First-principles data

* Al3IrLa2 (R-3m): DFT (r2SCAN) volume of the unit cell (hexagonal axes, Z = 3) 372.8 Å³
* PbSn4Te5 (R-3m): vdW-DF2 cell volume (hexagonal axes) 1127 Å³, number of formula units Z 3